Calculated properties

1. amorphous In2O3-doped SnO2 (16.3 mol% In2O3): r2SCAN+rVV10 (remark: a learned potential made the glass; this method failed its lab check; its conductivities tend to be low) Allen-Feldman thermal conductivity at 300 K 0.813 W m⁻¹ K⁻¹, α(300 K) 0.330 mm²/s
2. a-S43Se38Sb19: r2SCAN+rVV10 (remark: a learned potential made the glass; this method failed its lab check; its conductivities tend to be low) Allen-Feldman thermal conductivity at 300 K 0.141 W m⁻¹ K⁻¹, α(300 K) 0.106 mm²/s